Simulation summary

Within hybrid DFT (HSE06), Cd2InLiSe4 [I-42m] is found to have a calculated minimum direct energy gap of 2.099 eV and a harmonic mean of the directional hole effective masses of 0.384 m0.
BaCaCo2O8 [C2] was studied in DFT (r2SCAN), where its mean Co-site bond distance (CN = 6) equals 1.865 Å.
LaFe4Sb12 [Im-3] was studied in r2SCANh, where its Fe spin moment equals 1.97 μ_B.
Within DFT (r2SCAN), Ge2Nb [P6222] is found to have a total magnetic moment per atom of 0.00 μ_B/atom.
Within DFT (LDA), rock salt CsF [Fm-3m] (+0.8% [001] uniaxial strain) is found to have an electron effective mass m* of 0.40 m0.
AgY4Zn3 [P4/mmm] was studied in DFT (r2SCAN), where its colour parameter L* equals 74, its colour parameter a* equals 1, its CIELAB b* (+ yellow, − blue) equals 3 and its C* (CIELAB color) equals 3.
Co on Nb's site in Cu3NbSe2S2 [Cmm2] was studied in hybrid DFT (HSE06), where its (+1/0) charge transition level above the VBM equals 0.10 eV, its (+1/0) charge transition level below the CBM equals 2.21 eV, its (0/−1) charge transition level above the VBM equals 0.49 eV, its (0/−1) charge transition level below the CBM equals 1.83 eV, its (−1/−2) charge transition level above the VBM equals 1.92 eV and its (−1/−2) charge transition level below the CBM equals 0.40 eV.
Within DFT (r2SCAN), Cu4Ge3La2Sn [P-4m2] is found to have a n(La 5d) per atom summed over filled states of 2.3, a normalized first moment of the occupied La 5d projected density of states about EF of -2.54 eV, a n(La 4f) per atom summed over filled states of 0.2, a normalized first moment of the occupied La 4f projected density of states about EF of -1.80 eV, a n(Cu 3d) per atom summed over filled states of 9.7 and a normalized first moment of the occupied Cu 3d projected density of states about EF of -3.35 eV.
Within r2SCAN + spin-orbit coupling, F8PaRb3 [I4/mmm] is found to have a spin splitting ΔEVB of 0.00 meV, a linear spin-splitting coefficient for holes of 0.00 eV Å, a CB spin splitting of 0.00 meV and a conduction-band spin-splitting coefficient α of 0.00 eV Å.
Within GW (G0W0 from HSE06), RbN3 [R-3m] is found to have a calculated energy band gap of 7.06 eV.
D022 MoNi3 was studied in DFT (r2SCAN), where its E_f equals -0.03 eV/atom.
Within r2SCAN+rVV10 with HSE06 band edges, an interstitial H atom (H(i)) in 1T-S2Zr [P-3m1] (growth conditions most conducive to defect formation) (remark: further charges may be stable) is found to have a defect formation energy at the valence band maximum (q = +1) of -0.08 eV and a defect formation energy at the valence band maximum (q = -1) of 3.16 eV.